Formula  Space group  Functional  Result
Au8Cu3  C2/m  r2SCAN  unit cell volume 352.9 Å³; number of formula units Z 2; volume per atom 16.04 Å³
SSeSi  C2/m  r²SCAN+D3(BJ)  unit cell volume (12 atoms) 314.1 Å³
S2Se2Sn5Te  R-3m  PBEsol  unit cell volume (hexagonal axes) 782.8 Å³; number of formula units Z 3; volume per atom 26.09 Å³
SSe4Sn5  C2/m  PBEsol  unit cell volume 515.9 Å³; number of formula units Z 2
Ga2HfO2Ti5  Amm2  HSE12s  unit cell volume 274.9 Å³; number of atoms in the cell 20
Mg3S4Zn  Pmn2_1  HSE06  unit cell volume 352.3 Å³; number of formula units Z 2; volume per atom 22.02 Å³
Al4Mo3  I4/mmm  PBEsol  unit cell volume (14 atoms) 210.8 Å³; volume per atom 15.06 Å³
Hf3Ni3Sb4  I-43d  HSEsol  unit cell volume (40 atoms) 715.2 Å³; volume per atom 17.88 Å³
Yb2ScInO  P4/mmm  MACE-MPA-0 (machine-learned potential)  unit cell volume 105.4 Å³; number of formula units Z 1
GaPtSi  R-3m  r2SCAN  unit cell volume (hexagonal axes, Z = 6) 299.5 Å³
HfN2Ru  P-6m2  PET-OMat-S (machine-learned potential)  unit cell volume (Z = 1) 44.73 Å³; volume per atom 11.18 Å³
CuTe4Y5  C2/m  r²SCAN+rVV10  unit cell volume 560.4 Å³; number of atoms in the cell 20; volume per atom 28.02 Å³
Ca4PoTe3  Pm-3m  revTPSS  unit cell volume 264.2 Å³; number of formula units Z 1
HfZn  Pm-3m  r2SCAN  unit cell volume 35.36 Å³; number of formula units Z 1
CaNpAl4  F-43m  r2SCAN  unit cell volume 499.7 Å³; number of formula units Z 4
Ca3CeO12Ti4  Pm  r²SCAN+U  unit cell volume 229.0 Å³; number of atoms in the cell 20; volume per atom 11.45 Å³
CrCo2Ni9  P4/mmm  MEAM (force field)  unit cell volume (12 atoms) 132.4 Å³
Al2CNOSc  R-3m  r2SCAN  unit cell volume (hexagonal axes) 400.9 Å³; number of formula units Z 6; volume per atom 11.14 Å³
In2LaRh  Cmcm  r2SCAN  unit cell volume 371.7 Å³; number of atoms in the cell 16; volume per atom 23.23 Å³
LaIn2Sn  P4/mmm  r2SCAN  unit cell volume 109.2 Å³; number of atoms in the cell 4
Cd2ZnHgTe4  Cm  PBEsol  unit cell volume 521.1 Å³; number of formula units Z 2; volume per atom 32.57 Å³
AgCaPSr  F-43m  r2SCAN  unit cell volume (Z = 4) 399.8 Å³
AuCu5  P2/m  MACE-MPA-0 (machine-learned potential)  unit cell volume (6 atoms) 78.60 Å³; volume per atom 13.10 Å³
FePdNiPt  P4/mmm  EAM (force field)  unit cell volume 104.3 Å³; number of formula units Z 2